Calculated properties

* strontium copper antimonide SrCuSb (P6_3/mmc): PBEsol unit cell volume 150.6 Å³, number of atoms in the cell 6
* niobium tungsten molybdenum selenide NbWMo2Se8 (Pmm2): PBE+D3(BJ) unit cell volume (12 atoms) 240.4 Å³, volume per atom 20.04 Å³
* 4H-gold: PET-MAD-S 1.6 (machine-learned potential) unit-cell volume (4 atoms) 71.37 Å³
* zirconium iron cobalt silicide ZrFeCoSi (P4_222): PET-OMat-S (machine-learned potential) volume of the unit cell (16 atoms) 213.1 Å³
* intermetallic Zr3CoNi2Al3 (P-62m): vdW-DF3-opt2 unit cell volume 140.9 Å³, number of formula units Z 1
* Hf6CN5 (C2/m): r2SCAN unit-cell volume (24 atoms) 282.0 Å³, volume per atom 11.75 Å³
* In2AlGaP3As (Cm): PBEsol volume of the conventional unit cell 373.1 Å³, number of atoms in the cell 16, volume per atom 23.32 Å³
* Sb (Pm-3m): PBE+D3(BJ) cell volume (1 atom) 28.46 Å³, volume per atom 28.46 Å³
* Sr2CoO3Cl (P2_1/m): r2SCAN+U+rVV10 unit cell volume 216.0 Å³, number of atoms in the cell 14
* zirconium tin nitride Zr2SnN (P6_3/mmc): r2SCAN unit-cell volume (Z = 2) 138.4 Å³, volume per atom 17.30 Å³
* intermetallic WCo2Ni (I4/mmm): LDA volume of the unit cell 88.53 Å³, number of formula units Z 2, volume per atom 11.07 Å³
* silver lead phosphide AgPbP (R3m): PBEsol cell volume (hexagonal axes) 258.9 Å³, number of atoms in the cell 9, volume per atom 28.77 Å³